CrKP2Se4S3 (C2, no. 5); r2SCAN+rVV10; distance to the next valence band of its spin 0.00 eV
Ir2Ca3B (C2/c, no. 15); r2SCAN meta-GGA; formation energy -0.51 eV/atom
Mg3Cd3Se2Te4 (P3m1); r2SCANh; calculated widest gap near the Fermi level 1.963 eV; calculated gap between filled and empty levels 1.963 eV
GaSrK2Br5 (Cmc2_1, no. 36); r2SCAN+rVV10; energy above hull 114 meV/atom; cohesive energy 3.32 eV/atom; density 3.34 g/cm³
Zn5Pd5Sr2 (Pmmm, no. 47); r2SCAN meta-GGA; nearest neighbours (Pd–Zn) 2.57 Å; nearest neighbours (Sr–Pd) 3.04 Å
Mn2Fr2BrCl5 (Amm2, no. 38), +1.6% strain applied along the [100] axis; RS-DDH (remark: not the ground state); calculated band gap 5.76 eV
AlGa2Cu8 (C2/m, no. 12); r2SCAN meta-GGA; rms displacement along one axis at 298 K (Cu) 0.085 Å; rms displacement along one axis at 298 K (Ga) 0.083 Å; rms displacement along one axis at 298 K (Al) 0.082 Å
lithium borocarbide (P6_3/mmc, no. 194); evGW0; calculated band gap 1.76 eV
double perovskite NbDySr2O6, strontium-site lithium, under the most favorable growth conditions for the defect; r2SCAN with HSE06 band edges; formation energy with Fermi level in mid gap 0.75 eV
IGZO (P2/m, no. 10), pair made of indium-site tin and oxygen-site nitrogen, ordered alloy phase; HSE06 hybrid DFT (remark: N_O–Sn_In(+5) may not be converged); metastable transition level above valence band (+5/+4) 1.35 eV; metastable transition level below conduction band (+5/+4) 1.64 eV
Zr2MnK3Te6 (C2/m, no. 12); r2SCAN+rVV10; electron effective mass 1.10 m_e
ZnYLi4P3 (R3m, no. 160); r2SCAN+rVV10; calculated least direct gap 1.69 eV
ZrRh3 on 6H-SiC(0001); r2SCAN meta-GGA; interface energy 1.04 J/m²
BeCd3Se4 (P-43m, no. 215); r2SCAN+rVV10; mean phonon frequency (Cd) 102 cm-1; mean phonon frequency (Be) 409 cm-1; mean phonon frequency (Se) 153 cm-1
SnAl5SrBa4 (P-6m2, no. 187); r2SCAN meta-GGA; nearest neighbours (Al–Al) 2.71 Å; nearest neighbours (Ba–Al) 3.47 Å; nearest neighbours (Sr–Sn) 3.47 Å
SrCaNF (R3m), Co on Ca's site; r2SCAN with HSE06 band edges; zero phonon line (hole capture at charge 0) 1.68 eV; relaxation energy (hole capture at charge 0) 0.74 eV; mean phonon energy (hole capture at charge 0) 55 meV; lower bound on the Huang Rhys factor (hole capture at charge 0) 13.4; classical barrier to nonradiative capture (hole capture at charge 0) 0.30 eV; emission peak if radiative (hole capture at charge 0) 0.94 eV
SrPdGe3 (I4mm), at 5 GPa; SevenNet-0 (machine-learned potential) (remark: without LO-TO splitting); highest zone-center phonon 216 cm-1
Fe2Co2Ni2GaAl (P-4m2); r2SCAN meta-GGA; permittivity at 633 nm (ε1) -1.6; permittivity at 633 nm (ε2) 18
BiRuO4 (C2/c); r2SCAN meta-GGA; highest phonon frequency 760 cm-1; mean phonon frequency 337 cm-1; Debye temperature of the mean phonon frequency 647 K; widest phonon gap 0 cm-1; zero point energy 62.7 meV/atom; isochoric specific heat at 298 K 0.313 J/(g K)
potassium tritelluride (Pnma, no. 62), electron trapped by its own lattice distortion; r2SCAN+rVV10 (remark: no self-trapped carrier was found); trapping energy 0.00 eV
VNb2SiGe5 (C2, no. 5); r2SCAN meta-GGA; density 7.548 g/cm³; mean distance to the nearest neighbour 2.590 Å; lattice constant a 4.868 Å; lattice constant b 8.511 Å; lattice constant c 6.669 Å; β of the conventional cell 90.11 °
Rb4Ce3S8 (R-3m); r2SCAN+rVV10 shifted to the HSE06 gap; calculated onset above band gap 0.13 eV; onset of direct absorption at 10 per μm 2.56 eV; direct absorption at 589 nm 1.4 per μm; efficiency of an ideal solar cell 0.5 μm thick by direct absorption 19.5 %
Al3Pd2Sm (P6/mmm, no. 191); r2SCAN meta-GGA; rms displacement at 298 K (Sm, c) 0.084 Å; rms displacement at 298 K (Sm, perpendicular to c) 0.073 Å; rms displacement at 298 K (Pd, c) 0.071 Å; rms displacement at 298 K (Pd, perpendicular to c) 0.085 Å; rms displacement at 298 K (Al, c) 0.078 Å; rms displacement at 298 K (Al, perpendicular to c) 0.087 Å
SnIn2Sb2Te2 (R-3m, no. 166), nonmagnetic calculation; r2SCAN meta-GGA; bulk modulus 36 GPa